Calculated properties

[DFT (r2SCAN)] LaAg2Zn (space group Cmcm): reflectance (450 nm) = 56 %, reflectance (550 nm) = 65 %, reflectance (633 nm) = 68 %, reflectance (650 nm) = 69 %
[DFT (r2SCAN)] GdNi3 (space group R-3m): reflectance (450 nm) = 56 %, reflectance (550 nm) = 60 %, reflectance (633 nm) = 63 %, reflectance (650 nm) = 63 %
[DFT (r2SCAN)] B2 La3 Ni7 (space group R3̄m): reflectance (450 nm) = 57 %, reflectance (550 nm) = 55 %, reflectance (633 nm) = 54 %, reflectance (650 nm) = 55 %
[DFT (r2SCAN)] TmZn3 (space group Pnma): reflectance (450 nm) = 56 %, reflectance (550 nm) = 55 %, reflectance (633 nm) = 58 %, reflectance (650 nm) = 59 %
[r2SCAN+rVV10] Ir1 S8 Sn3 (space group C2/m): reflectance (450 nm) = 37 %, reflectance (550 nm) = 31 %, reflectance (633 nm) = 25 %, reflectance (650 nm) = 25 %
[DFT (r2SCAN)] As3 Ni1 Zr5 (space group P6₃/mcm): reflectance (450 nm) = 44 %, reflectance (550 nm) = 52 %, reflectance (633 nm) = 52 %, reflectance (650 nm) = 52 %
[DFT (r2SCAN)] B1 Bi3 Zr5 (space group P6₃/mcm): reflectance (450 nm) = 47 %, reflectance (550 nm) = 54 %, reflectance (633 nm) = 52 %, reflectance (650 nm) = 52 %
[DFT (r2SCAN)] Ir2 P1 (space group Fm3̄m): reflectance (450 nm) = 44 %, reflectance (550 nm) = 33 %, reflectance (633 nm) = 32 %, reflectance (650 nm) = 38 %
[DFT (r2SCAN)] Cu1 La2 Rh4 Sn3 (space group P4̄m2): reflectance (450 nm) = 52 %, reflectance (550 nm) = 51 %, reflectance (633 nm) = 56 %, reflectance (650 nm) = 55 %
[DFT (r2SCAN)] Pd5 Pt1 Sc6 (space group Immm): reflectance (450 nm) = 20 %, reflectance (550 nm) = 41 %, reflectance (633 nm) = 60 %, reflectance (650 nm) = 63 %
[DFT (r2SCAN)] Mg3 Pd1 Y4 (space group P4/mmm): reflectance (450 nm) = 49 %, reflectance (550 nm) = 49 %, reflectance (633 nm) = 52 %, reflectance (650 nm) = 53 %
[DFT (r2SCAN)] In1 La2 Rh5 Si2 (space group P4/mbm): reflectance (450 nm) = 42 %, reflectance (550 nm) = 47 %, reflectance (633 nm) = 50 %, reflectance (650 nm) = 49 %
[DFT (r2SCAN)] Mo6 Ta1 (space group R3̄): reflectance (450 nm) = 60 %, reflectance (550 nm) = 58 %, reflectance (633 nm) = 60 %, reflectance (650 nm) = 61 %
[DFT (r2SCAN)] Ga6 Pt4 Sr1 (space group P6̄m2): reflectance (450 nm) = 53 %, reflectance (550 nm) = 66 %, reflectance (633 nm) = 69 %, reflectance (650 nm) = 70 %
[DFT (r2SCAN)] Ca1 Ge2 Y2 (space group P4/mbm): reflectance (450 nm) = 46 %, reflectance (550 nm) = 44 %, reflectance (633 nm) = 48 %, reflectance (650 nm) = 48 %
[DFT (r2SCAN)] CaCo2RhSi2 (space group Imma): reflectance (450 nm) = 44 %, reflectance (550 nm) = 48 %, reflectance (633 nm) = 51 %, reflectance (650 nm) = 52 %
[DFT (r2SCAN)] Eu1 Pd2 Si2 (space group I4/mmm): reflectance (450 nm) = 35 %, reflectance (550 nm) = 54 %, reflectance (633 nm) = 67 %, reflectance (650 nm) = 67 %
[DFT (r2SCAN)] Ru1 Sb2 Sc1 (space group P4/nmm): reflectance (450 nm) = 53 %, reflectance (550 nm) = 55 %, reflectance (633 nm) = 55 %, reflectance (650 nm) = 54 %
[DFT (r2SCAN)] Ag1 Ca1 Ga1 Sr1 (space group F4̄3m): reflectance (450 nm) = 53 %, reflectance (550 nm) = 47 %, reflectance (633 nm) = 42 %, reflectance (650 nm) = 43 %
[DFT (r2SCAN)] B6 Ni12 Sr1 (space group R3̄m): reflectance (450 nm) = 48 %, reflectance (550 nm) = 53 %, reflectance (633 nm) = 60 %, reflectance (650 nm) = 60 %
[DFT (r2SCAN)] Ag3TeS3 (space group P21/m): reflectance (450 nm) = 33 %, reflectance (550 nm) = 36 %, reflectance (633 nm) = 30 %, reflectance (650 nm) = 28 %
[DFT (r2SCAN)] Al5 Ti3 (space group I4/mmm): reflectance (450 nm) = 52 %, reflectance (550 nm) = 55 %, reflectance (633 nm) = 57 %, reflectance (650 nm) = 58 %
[DFT (r2SCAN)] Ba1 In2 Mg1 Zn2 (space group P3̄m1): reflectance (450 nm) = 64 %, reflectance (550 nm) = 63 %, reflectance (633 nm) = 62 %, reflectance (650 nm) = 62 %
[r2SCAN+rVV10] Ca1 La2 N1 Sn1 (space group P4/mmm): reflectance (450 nm) = 43 %, reflectance (550 nm) = 38 %, reflectance (633 nm) = 37 %, reflectance (650 nm) = 36 %